DFT results

Q: What does DFT (r2SCAN) give for Nb2Co2AlSb in I-42d?
A: The hole Frohlich coupling is 0.233, the hole polaron binding is 9.4 meV, the hole polaron mass is 0.62 m_e and the mean longitudinal polar phonon is 40 meV.

Q: What does DFT (r2SCAN) give for Cu3VSe2S2 in Cmm2?
A: The hole Frohlich coupling is 0.114, the hole polaron binding is 4.0 meV, the hole polaron mass is 0.70 m_e and the mean longitudinal polar phonon is 35 meV.

Task: estimate the DFT (r2SCAN) result for α-bismuth trioxide.
Answer: hole Frohlich coupling 2.57, hole polaron binding 136 meV, hole polaron mass 2.1 m_e and mean longitudinal polar phonon 51 meV

Task: estimate the DFT (r2SCAN) result for HfZrO4 in Cmmm.
Answer: hole Frohlich coupling 3.43, hole polaron binding 298 meV, hole polaron mass 4.2 m_e and mean longitudinal polar phonon 83 meV